r²SCAN run on hexagonal Y10Ge3As3 [P-62m] finished: bulk modulus = 77 GPa
r²SCAN run on tetragonal ZrIr4Sn6 [I-42m] finished: states at the Fermi level = 0.35 per eV per atom
HSE06 run on amorphous Al2O3, interstitial Au, mean over sites (remark: this method failed its lab check; a learned potential made the glass) finished: transition level above valence band (0/-1) = 3.12 eV, transition level below conduction band (0/-1) = 2.34 eV, transition level above valence band (+3/+1) = 0.89 eV, transition level below conduction band (+3/+1) = 4.58 eV, transition level above valence band (+1/-1) = 3.36 eV, transition level below conduction band (+1/-1) = 2.11 eV
r2SCAN+rVV10 run on orthorhombic La2AuSe [Cmcm] finished: states at Fermi level with spin-orbit coupling = 0.57 per eV per atom
r2SCAN with the gap of HSE06, with independent particles run on orthorhombic bismuth tantalate (BiTaO4) [Pnna] finished: highest principal refractive index at 450 nm = 2.37
r2SCAN+rVV10 run on K2MgSn2S6 [C2/m], at 300 K finished: lattice thermal conductivity = 2.2 W/(m K), isotopically pure lattice thermal conductivity = 2.2 W/(m K), lattice thermal conductivity in 100 nm grains = 1.7 W/(m K), lattice thermal diffusivity = 1.4 mm²/s, isochoric heat capacity = 1.55 MJ/(m³ K), heat capacity weighted anharmonic linewidth percent of frequency = 2.6
r²SCAN run on monoclinic vanadium diphosphide (VP2) [C2/m] finished: elastic constant (C46) = 17.4 GPa
PBEsol run on orthorhombic Ta2Cr4Si5 [Ibam] finished: density = 8.48 g/cm³, energy above competing phases = -11 meV/atom, states at Fermi level = 0.78 per eV per atom